Simulation summary

- ilmenite CdSnO₃ [R3̄, no. 148], -1% [112̄0] uniaxial strain: DFT (PBEsol) volume 12.9 Å³ per atom
- orthorhombic La₂PuO₆ [Immm, no. 71]: DFT (r2SCAN) net moment 0.22 μB per atom
- cubic Rb₃RhH₆ [Fm3̄m, no. 225]: PET-OMat-S+D3(BJ) (machine-learned potential) (remark: without LO-TO splitting) top optical phonon 1906 cm⁻¹
- tetragonal V₂Sn(101) surface [I4/mmm, no. 139], 12.1 Å thick film: DFT-LDA density of states within about 0.2 eV of the Fermi level 0.941 states/eV per atom
- K3Ac3NpS8 [R-3m]: r2SCAN+rVV10 shifted to the HSE06 gap refractive index at 589 nm (across c) 2.13, refractive index at 589 nm (along c) 1.98
- monoclinic ZnPdF₄ [C2/c, no. 15]: DFT (r2SCAN) mean Bader charge (Zn) 1.53 e, mean Bader charge (Pd) 1.34 e, mean Bader charge (F) -0.72 e
- trigonal KNiIO₆ [P312, no. 149], T = 300 K: DFT (r2SCAN) lattice thermal conductivity within one 100 nm grain (a) 9.2 W/(m K), lattice thermal conductivity within one 100 nm grain (b) 9.2 W/(m K), lattice thermal conductivity within one 100 nm grain (c) 1.1 W/(m K)
- orthorhombic CeMnH₅ [Cmcm, no. 63]: DFT (r2SCAN) states at the Fermi level per eV per atom of its element (Ce 5d) 0.032, states at the Fermi level per eV per atom of its element (Ce 4f) 0.85, states at the Fermi level per eV per atom of its element (Mn 3d) 0.13, states at the Fermi level per eV per atom of its element (H 1s) 0.002
- monoclinic Eu₃Al₂P₄ [C2/c, no. 15]: DFT (r2SCAN) elastic constant (C44) 29.3 GPa, elastic constant (C55) 32.9 GPa, elastic constant (C66) 39.2 GPa, elastic constant (C15) -4.7 GPa, elastic constant (C25) 2.2 GPa, elastic constant (C35) 13.9 GPa
- cubic Cs₃MoF₆ [Fm3̄m, no. 225]: hybrid DFT (HSE06) sizes of the largest moments within atomic spheres (Mo) 1.74 μB
- tetragonal NbNiZn₂ [P4/mmm, no. 123]: DFT (r2SCAN) colour CIELAB (L*) 73, colour CIELAB (a*) 2, colour CIELAB (b*) -10, colour CIELAB (C*) 10
- rhombohedral KZn₄As₃ [R3̄m, no. 166]: DFT (r2SCAN) calculated least direct gap 0.34 eV
- monoclinic C₅H₃ClCuN₂O₂ [Pc, no. 7]: hybrid DFT (HSE06) calculated least direct gap 3.51 eV
- tetragonal HfTi₂N₄ [P4₁22, no. 91]: DFT (r2SCAN) energy of formation -1.64 eV per atom
- orthorhombic LaIrO₃ [Pnma, no. 62]: r2SCAN + spin-orbit coupling (remark: The undoped crystal's own electrons and holes change the coefficient by 10 μV/K or more up to 10¹⁹ per cm³ at 900 K, and the second set's often at heavier doping and lower temperature too. Those values hang on the gap, and on giving electrons and holes the same relaxation time. r2SCAN usually makes a gap too narrow. HSE06 gives these bands a gap of 2.16 eV) undoped conductivity over relaxation time (a, 600 K) 0.00048 ×10¹⁸ per Ω m s, undoped conductivity over relaxation time (a, 900 K) 0.027 ×10¹⁸ per Ω m s, undoped conductivity over relaxation time (b, 600 K) 0.00037 ×10¹⁸ per Ω m s, undoped conductivity over relaxation time (b, 900 K) 0.020 ×10¹⁸ per Ω m s, undoped conductivity over relaxation time (c, 600 K) 0.00047 ×10¹⁸ per Ω m s, undoped conductivity over relaxation time (c, 900 K) 0.025 ×10¹⁸ per Ω m s
- PuO(OH) [P21/m]: DFT (r2SCAN) mean electron mass 22.00 electron masses